Computed values

We ran r²SCAN+rVV10 on FeNiGa$_6$ (Pmn2$_1$) and found that its unit-cell volume is 246.1 Å³, its number of formula units Z is 2 and its volume per atom is 15.38 Å³.
We ran DFT (PBEsol) on ReGe$_2$ (C2/m) and found that its volume of the unit cell (Z = 4) is 190.1 Å³ and its volume per atom is 15.84 Å³.
We ran DFT (PBEsol) on bismuth oxide (Pbcn) and found that its cell volume (20 atoms) is 344.0 Å³.
When RbNaMg$_2$P$_2$ (P4mm) is calculated with LDA+SOC, the volume of the unit cell is 140.6 Å³, the number of atoms in the cell is 6 and the volume per atom is 23.43 Å³.
We ran DFT (PBEsol) on BaBiCuS$_3$ (Cmcm) and found that its conventional cell volume (24 atoms) is 555.5 Å³.
We ran r2SCAN meta-GGA on melilite-type Ca$_2$ZnSi$_2$O$_7$ and found that its volume of the conventional unit cell is 304.6 Å³ and its number of formula units Z is 2.
We ran r²SCAN+rVV10 on HgTlSi$_7$As (P3m1) and found that its conventional cell volume (10 atoms) is 227.9 Å³ and its volume per atom is 22.79 Å³.
We ran r2SCAN meta-GGA on thiospinel Ni2CoS4 (Fd-3m) and found that its volume of the unit cell is 858.5 Å³, its number of atoms in the cell is 56 and its volume per atom is 15.33 Å³.
We ran r²SCAN+U on Mn$_2$Sc$_3$AlO$_8$ (P2$_1$3) and found that its cell volume V is 653.0 Å³ and its number of atoms in the cell is 56.
When TiAg4 (Immm) is calculated with r2SCAN meta-GGA, the unit cell volume is 169.7 Å³ and the number of formula units Z is 2.
When Cu$_2$Al$_3$ (Immm) is calculated with DFT (PBEsol), the volume of the conventional unit cell (10 atoms) is 138.2 Å³ and the volume per atom is 13.82 Å³.
When WMnNi$_{14}$ (P4/mmm) is calculated with r2SCAN meta-GGA, the unit cell volume is 175.8 Å³, the number of formula units Z is 1 and the volume per atom is 10.99 Å³.
We ran r²SCAN+rVV10 on BiScS3 (Pnma) and found that its volume of the unit cell is 463.8 Å³ and its number of formula units Z is 4.
We ran PET-MAD-S 1.6 (machine-learned potential) on Cs$_3$Rb$_5$S$_4$ (Pm) and found that its cell volume V is 450.4 Å³, its number of atoms in the cell is 12 and its volume per atom is 37.54 Å³.
When GaVO4 (I41/a) is calculated with r²SCAN+D3(BJ) (remark: doubtful: it relaxed to a cell whose proportions differ from the given one's by over 8%), the unit cell volume (24 atoms) is 271.1 Å³.
When LuPtP (P-6m2) is calculated with MS0, the volume of the unit cell (Z = 1) is 53.49 Å³.
When La$_3$NbN$_4$ (Pmn2$_1$) is calculated with r2SCAN meta-GGA, the unit cell volume (Z = 2) is 309.1 Å³.
We ran r²SCAN+D3(BJ) on SiSTe (R-3m) and found that its cell volume V (hexagonal axes, Z = 6) is 405.4 Å³ and its volume per atom is 22.52 Å³.
When CeO (Fm-3m) is calculated with r²SCAN+rVV10, the unit cell volume (8 atoms) is 124.1 Å³.
When TaVB$_2$ (Pbcm) is calculated with r2SCAN meta-GGA, the cell volume is 162.6 Å³ and the number of atoms in the cell is 16.
When HfPt$_8$ (I4/mmm) is calculated with r²SCAN+SOC, the unit cell volume is 281.2 Å³, the number of formula units Z is 2 and the volume per atom is 15.62 Å³.
We ran PET-OMat-S (machine-learned potential) on magnesium orthosilicate (Fd-3m) and found that its unit cell volume (Z = 8) is 541.7 Å³.
When Ba$_4$Ca$_4$GaSn$_3$ (P1) is calculated with r2SCAN meta-GGA, the cell volume V is 467.2 Å³ and the number of atoms in the cell is 12.
When lead dihydride (P4/nmm) is calculated with r²SCAN+rVV10, the conventional cell volume is 120.1 Å³, the number of formula units Z is 2 and the volume per atom is 20.01 Å³.